formula	space group	functional	result
Ag6CdF12	R-3	r2SCAN	average QTAIM atomic volume of Ag 16.8 Å^3; average QTAIM atomic volume of Cd 14.1 Å^3; average QTAIM atomic volume of F 13.9 Å^3
Cs3RbAu2P2	Pm	r²SCAN+rVV10	average QTAIM atomic volume of Cs 36.0 Å^3; average QTAIM atomic volume of Rb 28.7 Å^3; average QTAIM atomic volume of Au 30.6 Å^3; average QTAIM atomic volume of P 32.9 Å^3
NbRhTe2	P21/c	r²SCAN+rVV10	average QTAIM atomic volume of Rh 17.6 Å^3; average QTAIM atomic volume of Nb 14.5 Å^3; average QTAIM atomic volume of Te 32.1 Å^3
Sr2PdCuN	P4/mmm	r2SCAN	average QTAIM atomic volume of Sr 18.6 Å^3; average QTAIM atomic volume of Pd 33.6 Å^3; average QTAIM atomic volume of Cu 17.9 Å^3; average QTAIM atomic volume of N 15.0 Å^3
Mn5FeO12	C2/m, #12	r²SCAN+U+rVV10	average QTAIM atomic volume of Mn 6.8 Å^3; average QTAIM atomic volume of Fe 6.9 Å^3; average QTAIM atomic volume of O 12.2 Å^3
C7H19Cl2N3OPtS	Cc, #9	r²SCAN+rVV10	average QTAIM atomic volume of Cl 31.7 Å^3
BaY2O2	I4/mmm, #139	r²SCAN+rVV10	average QTAIM atomic volume of Ba 42.9 Å^3; average QTAIM atomic volume of Y 34.4 Å^3; average QTAIM atomic volume of O 16.1 Å^3
Mg2Au2Sn	P4/mbm, #127	r2SCAN	average QTAIM atomic volume of Mg 6.0 Å^3; average QTAIM atomic volume of Au 29.5 Å^3; average QTAIM atomic volume of Sn 26.6 Å^3
BaAg3As2	C2/m	r2SCAN	average QTAIM atomic volume of Ba 26.8 Å^3; average QTAIM atomic volume of Ag 19.6 Å^3; average QTAIM atomic volume of As 25.4 Å^3
Mg6Ga2Al	C2/m, #12	r2SCAN	average QTAIM atomic volume of Mg 10.9 Å^3; average QTAIM atomic volume of Ga 40.3 Å^3; average QTAIM atomic volume of Al 32.2 Å^3
Ta5NbMo4	P4/mmm, #123	r2SCAN	average QTAIM atomic volume of Ta 16.1 Å^3; average QTAIM atomic volume of Nb 17.1 Å^3; average QTAIM atomic volume of Mo 17.9 Å^3
Cu2ZnIrO6	P1, #1	r²SCAN+U	average QTAIM atomic volume of Cu 9.1 Å^3; average QTAIM atomic volume of Zn 9.8 Å^3; average QTAIM atomic volume of Ir 10.7 Å^3; average QTAIM atomic volume of O 11.4 Å^3
RbKS2	P-62m	r²SCAN+rVV10	average QTAIM atomic volume of Rb 29.3 Å^3; average QTAIM atomic volume of K 22.6 Å^3; average QTAIM atomic volume of S 35.9 Å^3
C6H6N9Na3O3	P-62c, #190	r²SCAN+rVV10	average QTAIM atomic volume of Na 8.5 Å^3; average QTAIM atomic volume of C 5.8 Å^3; average QTAIM atomic volume of O 19.2 Å^3; average QTAIM atomic volume of N 16.9 Å^3; average QTAIM atomic volume of H 2.1 Å^3
Sr2NiBr6	P2_1/c, #14	r²SCAN+U+rVV10	average QTAIM atomic volume of Sr 19.0 Å^3; average QTAIM atomic volume of Ni 11.2 Å^3; average QTAIM atomic volume of Br 34.4 Å^3
Na2SrNpF8	I-4m2, #119	r²SCAN+U	average QTAIM atomic volume of Na 8.5 Å^3; average QTAIM atomic volume of Sr 15.9 Å^3; average QTAIM atomic volume of Np 15.6 Å^3; average QTAIM atomic volume of F 15.3 Å^3
Na2HgSe2	I4/mmm, #139	r²SCAN+rVV10	average QTAIM atomic volume of Na 10.4 Å^3; average QTAIM atomic volume of Hg 37.5 Å^3; average QTAIM atomic volume of Se 41.8 Å^3
Li2NiMnTi2O8	C2/m, #12	r²SCAN+U	average QTAIM atomic volume of Li 3.2 Å^3; average QTAIM atomic volume of Ni 8.8 Å^3; average QTAIM atomic volume of Mn 6.7 Å^3; average QTAIM atomic volume of Ti 6.7 Å^3; average QTAIM atomic volume of O 13.5 Å^3
C6H10Ag2I2N2S2	P-1, #2	r²SCAN+rVV10	average QTAIM atomic volume of Ag 20.7 Å^3; average QTAIM atomic volume of C 8.5 Å^3; average QTAIM atomic volume of N 10.5 Å^3; average QTAIM atomic volume of H 6.3 Å^3; average QTAIM atomic volume of S 25.2 Å^3; average QTAIM atomic volume of I 45.9 Å^3
Hf2MnRh	Fm-3m	r2SCAN	average QTAIM atomic volume of Hf 13.5 Å^3; average QTAIM atomic volume of Mn 16.4 Å^3; average QTAIM atomic volume of Rh 22.0 Å^3
Ti4Mn3Ir	Pmmm	r2SCAN	average QTAIM atomic volume of Ti 9.8 Å^3; average QTAIM atomic volume of Mn 16.2 Å^3; average QTAIM atomic volume of Ir 22.3 Å^3
La4SiSeS2	P2/m, #10	r²SCAN+rVV10	average QTAIM atomic volume of La 23.1 Å^3; average QTAIM atomic volume of Si 34.6 Å^3; average QTAIM atomic volume of Se 32.5 Å^3; average QTAIM atomic volume of S 29.4 Å^3
Mn2(SO4)3	P21/c	r²SCAN+U	average QTAIM atomic volume of Mn 8.0 Å^3; average QTAIM atomic volume of S 3.4 Å^3; average QTAIM atomic volume of O 14.9 Å^3
MgAu4Zn2	I4/mmm, #139	r2SCAN	average QTAIM atomic volume of Mg 5.6 Å^3; average QTAIM atomic volume of Au 23.7 Å^3; average QTAIM atomic volume of Zn 11.5 Å^3
RbIrF6	R-3m	r2SCAN	average QTAIM atomic volume of Rb 25.1 Å^3; average QTAIM atomic volume of Ir 10.9 Å^3; average QTAIM atomic volume of F 15.8 Å^3
NbCuGeSi	P4/nmm, #129	r2SCAN	average QTAIM atomic volume of Nb 14.2 Å^3; average QTAIM atomic volume of Cu 12.1 Å^3; average QTAIM atomic volume of Ge 16.5 Å^3; average QTAIM atomic volume of Si 15.5 Å^3
CaLaFeTiO6	Pc, #7	r²SCAN+U	average QTAIM atomic volume of Ca 11.6 Å^3; average QTAIM atomic volume of La 17.1 Å^3; average QTAIM atomic volume of Fe 7.4 Å^3; average QTAIM atomic volume of Ti 6.7 Å^3; average QTAIM atomic volume of O 12.5 Å^3
TiV2Rh5	Pbam, #55	r2SCAN	average QTAIM atomic volume of Ti 8.7 Å^3; average QTAIM atomic volume of V 9.6 Å^3; average QTAIM atomic volume of Rh 16.7 Å^3
Ca[B(OH)4]2	P-1	r²SCAN+rVV10	average QTAIM atomic volume of Ca 11.7 Å^3; average QTAIM atomic volume of H 1.7 Å^3; average QTAIM atomic volume of B 1.2 Å^3; average QTAIM atomic volume of O 14.2 Å^3
WPd2Cu	R3m	r2SCAN	average QTAIM atomic volume of W 14.4 Å^3; average QTAIM atomic volume of Pd 15.4 Å^3; average QTAIM atomic volume of Cu 12.4 Å^3
CsK2UF6	R3, #146	r²SCAN+U	average QTAIM atomic volume of Cs 38.3 Å^3; average QTAIM atomic volume of K 20.1 Å^3; average QTAIM atomic volume of U 21.9 Å^3; average QTAIM atomic volume of F 19.1 Å^3
RbSmSe2	R-3m, #166	r²SCAN+rVV10	average QTAIM atomic volume of Rb 28.4 Å^3; average QTAIM atomic volume of Sm 18.8 Å^3; average QTAIM atomic volume of Se 39.0 Å^3